First-principles data

Calculations on TiGaSbO6 (P4_2nm) with r²SCAN yield a dimensionless Fröhlich coupling strength for electrons of 2.29, an electron polaron binding energy of 197 meV, an electron polaron mass of 1.8 m0, a Fröhlich α (holes) of 2.58, a hole polaron binding energy of 224 meV and an effective mass of the hole polaron of 2.6 m0.
With r²SCAN, we obtain for the Zr-Zn-Ga compound Zr4ZnGa3 (Pmm2) a mean Zr Bader volume of 16.6 Å3, a mean Zn Bader volume of 20.8 Å3 and a mean Ga Bader volume of 22.2 Å3.
With r²SCAN+rVV10, we obtain for Zn9P2Se6 (Imm2) a shear modulus of 31 GPa and a Young's modulus E of 82 GPa.
With r²SCAN, we obtain for SrCaSe4 (strontium calcium selenide) (Cmmm) a computed band-gap energy of 0.00 eV.